Simulation summary

ordered Mg0.8Hg0.2S (space group R3m), Co substituting for Mg, Wyckoff position 3a at (0, 0, 0), chemical potentials most favourable to the defect by r2SCAN with HSE06 band edges => ΔE_f(q = +2) with the Fermi energy at the VBM 0.60 eV, ΔE_f(q = +1) with the Fermi energy at the VBM 0.14 eV, ΔE_f(q = 0) with the Fermi energy at the VBM 0.31 eV, ΔE_f(q = -1) with the Fermi energy at the VBM 2.64 eV, ΔE_f(q = -2) with the Fermi energy at the VBM 5.52 eV
C2H10As2N2O4 (space group C2/c), Cl substituting for O, 8f site at (0.2, 0.1, 0.2), in equilibrium with the host's decomposition products by r2SCAN+rVV10 with HSE06 band edges => ΔE_f(q = +1) with the Fermi energy at the VBM 0.10 eV, ΔE_f(q = 0) with the Fermi energy at the VBM 2.15 eV, ΔE_f(q = -1) with the Fermi energy at the VBM 4.28 eV
In7GaP8 (space group F-43m), interstitial P, in the growth that favours it most by r2SCAN+rVV10 with HSE06 band edges => ΔE_f(q = +1) with the Fermi energy at the VBM 1.66 eV, ΔE_f(q = 0) with the Fermi energy at the VBM 2.40 eV, ΔE_f(q = -1) with the Fermi energy at the VBM 3.69 eV
ScSbSe3 (space group R3m), antisite Sc on the Sb sublattice, at the defect's most favorable μ limit by r2SCAN+rVV10 with HSE06 band edges => ΔE_f(q = 0) with the Fermi energy at the VBM 0.05 eV